DFT results

r2SCAN+rVV10 run on CsAuSe in Cmcm finished: magnetic moment per formula unit = 0.00 μB
DFT (r2SCAN) run on BaAg5Al7 in Imm2 finished: net magnetisation per formula unit = 0.00 μ_B
hybrid DFT (HSE06) run on MnCo₂Bi₃S₆ in C2/m (remark: another spin order may be lower) finished: total spin moment per formula unit = 4.17 μB
r2SCAN+rVV10 run on NaRuIrO₆ in P312 finished: total magnetic moment = 0.00 μB per formula unit
DFT (r2SCAN) run on ilmenite-type MgIrO₃ (remark: the magnetic order is undecided) finished: total spin moment per formula unit = 1.0 μB
BEEF-vdW run on L21 Co₂TiSn finished: net magnetisation = 2.0 μB per formula unit
HSEsol run on zircon-type GdVO₄ (remark: other calculations of this phase find no net moment) finished: magnetic moment = 7.00 μB/formula unit
DFT (r2SCAN) run on SrCuBS₃ in C2/m finished: net magnetic moment = 0.00 μB per formula unit
DFT (r2SCAN) run on Zr₂W₃Mn in P6₃/mmc finished: total spin moment per formula unit = 0.00 μB
DFT (r2SCAN) run on Ni₃InGa₂ in P6/mmm finished: magnetic moment = 0.00 μB/formula unit
r2SCAN+rVV10 run on MnPd₂Cu in Fm3̄m finished: magnetic moment = 4.62 μB per formula unit
B3LYP run on La₄Cu₆MnS₁₀ in P1̄ (remark: in its own antiferromagnetic order) finished: net moment per formula unit = 0.00 μB
DFT (r2SCAN) run on Ba₃LuSb₂O₉ in Immm finished: magnetic moment = 0.00 μB/formula unit
DFT (r2SCAN) run on Th₃RhAl₅ in P6̄2m finished: magnetic moment = 0.00 μB/formula unit
DFT (r2SCAN) run on Th₃OsC₃ in P4/mmm finished: net moment = 0.00 μB/formula unit
optPBE-vdW run on Ag2MnZrSe4 in Fmm2 finished: net magnetic moment = 0.00 μB per formula unit
DFT (r2SCAN) run on BaGdAuS₃ in Cmcm finished: magnetic moment per formula unit = 0.00 μB
rev-vdW-DF2+SOC run on CrRh₂Sn in I4/mmm finished: net magnetic moment = 0.00 μB/formula unit
DFT (PBE) run on KB₂F₇ in P4̄2₁m finished: total spin moment = 0.00 μB per formula unit
r2SCAN+rVV10 run on Zn₃In₃As₄Te₂ in P4̄m2 finished: magnetic moment = 0.00 μB/formula unit
r2SCAN+rVV10 run on MgSe in P4̄3m finished: net moment = 0.00 μB/formula unit
r2SCAN+rVV10 run on Th₄SiS₃ in I4/mmm finished: total magnetic moment per formula unit = 0.00 μB
GAM run on AgCrSnSe₄ in Imma (remark: other calculations of this phase find no net moment) finished: magnetic moment = 2.99 μB/formula unit
DFT (r2SCAN) run on KPtAg in Imma finished: total spin moment per formula unit = 0.00 μB